Simulation summary

r²SCAN predicts that SrNi₄As₂ [R-3m] has a states at the Fermi level of 0.59 per eV per atom. r²SCAN+rVV10 gives strontium(10-10) (P6₃/mmc)/indium phosphide (110) (F-43m), lattice match 4 (remark: this method failed a lab check: work of separation) a work of separation of 1.92 J/m². LDA gives SrCa2Sb2 [P-3m1] a volume of 33.8 Å³/atom. r²SCAN+rVV10 predicts that Al2BiAs [I-42d] has a field gradient Vzz (Al) of -0.59 ×10²¹ V/m², a field gradient's asymmetry (Al) of 0.62, a quadrupole coupling size (Al) of 2.08 MHz, a highest NQR line (Al) of 0.587 MHz, a field gradient Vzz (Bi) of -2.61 ×10²¹ V/m² and a field gradient's asymmetry (Bi) of 0.00. r²SCAN+rVV10 with HSE06 band edges predicts that tungsten monoboride (001) (I4₁/amd) on a Ba₃Nb₂O₈(0001) (R-3m) substrate (remark: this method failed a lab check: a barrier's change between two metals on one substrate) has an electron barrier of 4.31 eV and a hole barrier of 1.88 eV. r²SCAN + SOC gives As₂TeSe₂ [C2/m] (remark: The undoped crystal's own electrons and holes change the coefficient by 10 μV/K or more up to 10¹⁸ per cm³ at 600 K and up to 10¹⁹ at 900 K, and the second set's often at heavier doping and lower temperature too. Those values, of which some even have their sign reversed, hang on the gap, and on giving electrons and holes the same relaxation time. r2SCAN usually makes a gap too narrow. HSE06 gives these bands a gap of 0.91 eV) a undoped Seebeck coefficient (600 K) of -371 μV/K and a undoped Seebeck coefficient (900 K) of -278 μV/K. r²SCAN with HSE06 band edges gives a Cu self-interstitial (Cuᵢ) in 2H-CuInO₂ (in the growth limit that most favours this defect) a formation energy with Fermi level in mid gap of 1.52 eV. r²SCAN+rVV10 gives the (010) Sr₂IrO₅ surface [Pna2₁] a surface energy of 1.20 J/m2.